Computed values

Within HSE06 + spin-orbit coupling, the GaAs/GaP0.875Sb0.125 interface (substrate: GaAs(001)) is found to have an electron barrier from the first layer into the second of 0.139 eV, a hole barrier from the first layer into the second of 0.059 eV, a calculated first layer's gap of 1.304 eV and a calculated second layer's gap of 1.502 eV.
LaCsTeCl2 (space group Cmcm, orthorhombic) was studied in HSE06, where its calculated band gap equals 1.86 eV.
Within r2SCAN, BaZnGa6 (space group P4/mmm) is found to have a colour CIELAB (L*) of 82, a colour CIELAB (a*) of 0.00, a colour CIELAB (b*) of -1 and a colour CIELAB (C*) of 1.
Within r²SCAN shifted to the HSE06 gap, CdTlLiO3 (space group P21/m, monoclinic) is found to have a calculated onset above band gap of 0.61 eV, an onset of direct absorption at 10 per μm of 2.90 eV, a direct absorption at 589 nm of 1.2 per μm and an efficiency of an ideal solar cell 0.5 μm thick by direct absorption of 18.2 %.
A N-for-O substitution in Bi2O6S (space group C2/c, monoclinic) (Wyckoff site 8f, x = 0.09, y = 0.36, z = 0.78) was studied in r²SCAN with HSE06 band edges (remark: further charges may be stable), where its unpaired electrons (charge 0) equals 1 and its unpaired electrons (charge -1) equals 0.00.
Al5RhW4 (space group P4/m, tetragonal) was studied in PET-OMAD-S (machine-learned potential), where its lowest optical phonon at the zone centre (negative if imaginary) equals 48.92 cm⁻¹.
Within r2SCAN, Nb3Mo5 (space group Amm2) is found to have a density of states within about 0.2 eV of the Fermi level of 0.542 states/eV per atom.
Within r²SCAN+rVV10, GaAgI3Br (space group P1, triclinic) is found to have an electron density of states mass of 1.3 m_e, an effective density of conduction states at 300 K of 3.6e+19 per cm³, a distance to the next conduction band of 1.33 eV, a hole mass of 1.6 m_e, a hole density of states mass of 2.4 m_e and an effective density of valence states at 300 K of 9.1e+19 per cm³.
Within LDA, MoBr6 (space group P-31m) (at 1.5 GPa) is found to have a volume of 24.8 Å³ per atom.
A Hg-for-In substitution in InNb3 (space group Pm-3n, cubic) (1/8 substitution) was studied in HSE06 (remark: doubtful: it includes the strain energy of another functional's geometry), where its substitution energy equals 0.50 eV.
Ga2Sr8Ge (space group C2/m, monoclinic) was studied in r2SCAN, where its elastic constant (C44) equals 18.4 GPa, its elastic constant (C55) equals 7.0 GPa, its elastic constant (C66) equals 19.4 GPa, its elastic constant (C15) equals -5.4 GPa, its elastic constant (C25) equals -0.3 GPa and its elastic constant (C35) equals -2.6 GPa.
GaBiNa2Br6 (space group R3, rhombohedral) was studied in r²SCAN+rVV10, where its formation energy equals -1.13 eV per atom.